[DFT (r2SCAN)] HgZnSe2 (I-42d): unit-cell volume (16 atoms) = 413.9 Å³
[LAK] VSi (P2_13): unit-cell volume = 106.7 Å³, number of formula units Z = 4
[PET-OMat-S (machine-learned potential)] Sc3C2 (R-3c): unit cell volume (hexagonal axes) = 460.4 Å³, number of formula units Z = 6
[DFT (r2SCAN)] Hf3VN (Cmcm): conventional cell volume (Z = 4) = 329.2 Å³, volume per atom = 16.46 Å³